Simulation summary

Al2Li2TeSe3 in C2
functional: DFT-PBEsol
volume of the conventional unit cell (16 atoms): 390.4 Å³
volume per atom: 24.40 Å³

Tl2WOCl5 in I4mm
functional: r2SCAN+U+rVV10
volume of the conventional unit cell: 450.2 Å³
number of atoms in the cell: 18

AlIn3NSb3 in Cm
functional: hybrid DFT (HSE06)
volume of the conventional unit cell (16 atoms): 401.9 Å³

SnHf2GeO8 in I-42m
functional: DFT (r2SCAN)
volume of the conventional unit cell (24 atoms): 259.0 Å³
volume per atom: 10.79 Å³